First-principles data

Task: estimate the GGA-PBEsol result for MnCo$_{2}$B$_{4}$ (Immm, orthorhombic) (remark: other calculations of this phase find no net moment).
Answer: net magnetic moment 1.55 μB per formula unit

Task: estimate the r²SCAN+U result for Sc$_{3}$IrV$_{4}$O$_{16}$ (P2, monoclinic).
Answer: net magnetic moment 0.00 μB per formula unit

Q: What does HSE06+D3 give for Hf5Se2S13 (P21/m)?
A: The net magnetic moment is 0.00 μB per formula unit.

Q: What does r²SCAN+U give for Cu$_{3}$VO$_{5}$ (P4/nmm, tetragonal)?
A: The net magnetic moment is 0.23 μB per formula unit.

Q: What does r²SCAN+U give for CaNi$_{2}$(VO)$_{2}$(PO$_{4}$)$_{4}$ (Pmc2$_{1}$, orthorhombic)?
A: The net magnetic moment is 4.00 μB per formula unit.

Q: What does B3LYP give for CuBS2 (I-42d)?
A: The net magnetic moment is 0.00 μB per formula unit.

Task: estimate the r²SCAN+rVV10 result for Mn$_{2}$FeCoNi$_{8}$ (Fmmm, orthorhombic) (remark: not the ground state).
Answer: net magnetic moment 17.22 μB per formula unit

Task: estimate the GGA-PBE result for TiYAl2O6 (Imm2) (remark: another spin order may be lower).
Answer: net magnetic moment 1.0 μB per formula unit

Task: estimate the GGA-PBEsol result for Y$_{6}$Se$_{5}$ (C2/m, monoclinic).
Answer: net magnetic moment 0.00 μB per formula unit

Task: estimate the r²SCAN result for ZnBeWMoN4 (P3m1).
Answer: net magnetic moment 0.00 μB per formula unit

Task: estimate the HSE06 result for CsTaS$_{4}$ (Cm, monoclinic).
Answer: net magnetic moment 0.00 μB per formula unit

Q: What does r²SCAN give for HfBeB (P$\bar{6}$m2, hexagonal)?
A: The net magnetic moment is 0.00 μB per formula unit.

Task: estimate the r²SCAN result for Mn$_{3}$Ni$_{6}$InGa$_{2}$ (P$\bar{3}$m1, trigonal) (remark: another spin order may be lower).
Answer: net magnetic moment 14.65 μB per formula unit

Q: What does r²SCAN+rVV10 give for In$_{4}$Sb$_{3}$P (I$\bar{4}$2m, tetragonal)?
A: The net magnetic moment is 0.00 μB per formula unit.

Q: What does r²SCAN give for Ti3SiO (Cmcm)?
A: The net magnetic moment is 0.00 μB per formula unit.

Q: What does r²SCAN+U give for CoVO$_{3}$ (Pnma, orthorhombic)?
A: The net magnetic moment is 0.00 μB per formula unit.

Task: estimate the GGA-PBEsol result for LiMnPO$_{4}$ (P$\bar{4}$2$_{1}$m, tetragonal) (remark: not the ground state).
Answer: net magnetic moment 5.00 μB per formula unit

Task: estimate the r²SCAN result for CuAlF$_{6}$ (P$\bar{3}$, trigonal) (remark: doubtful; another spin order may be lower).
Answer: net magnetic moment 0.67 μB per formula unit

Q: What does r²SCAN give for Na$_{2}$TlW$_{2}$Mo$_{2}$O$_{12}$ (P4$_{2}$/nnm, tetragonal)?
A: The net magnetic moment is 0.00 μB per formula unit.

Q: What does BEEF-vdW give for Cs$_{2}$AgF$_{4}$ (Cmce, orthorhombic)?
A: The net magnetic moment is 1.00 μB per formula unit.

Q: What does r²SCAN give for Na$_{2}$Sr$_{3}$I$_{8}$ (C2/m, monoclinic)?
A: The net magnetic moment is 0.00 μB per formula unit.

Task: estimate the r²SCAN result for Ca3ReO6 (P21/c) (remark: the magnetic order is undecided).
Answer: net magnetic moment 0.00 μB per formula unit

Q: What does r²SCAN give for zinc-blende GaAs (F-43m)?
A: The net magnetic moment is 0.00 μB per formula unit.

Task: estimate the r²SCAN result for Sc$_{6}$Cu$_{2}$O (C2/m, monoclinic) (remark: the magnetic order is undecided).
Answer: net magnetic moment 1.11 μB per formula unit